DFT results

With DFT-r2SCAN, we obtain for orthorhombic magnesium fluoride (MgF2) (Pbcn, No. 60) a B0 of 102 GPa. Experiment gives it a bulk modulus of 69 GPa (α-PbO2 type). Calculations on CdI2-type PdTe2 (+1.5% shear deformation between [0001] and [1-100]) with PBEsol+DMFT yield a largest lasting magnetic moment of any d shell in the paramagnetic regime of 0.032 μ_B, a maximum equal-time d-shell moment of 0.817 μ_B and a m*/m_band of 1.018. With r²SCAN+rVV10 with HSE06 band edges, we obtain for interstitial Cd in hexagonal cadmium sulfide (CdS) (P6_3mc, No. 186) (remark: further charges may be stable) a charge-state transition level (2+/+) referenced to the VBM of 1.76 eV, a charge-state transition level (2+/+) under the CBM of 0.42 eV, a charge-state transition level (+/0) referenced to the VBM of 1.99 eV and a charge-state transition level (+/0) under the CBM of 0.20 eV. Calculations on Ra3Si6O9N4 (P3) with DFT-r2SCAN yield a net magnetic moment μ of 0.00 Bohr magnetons per atom.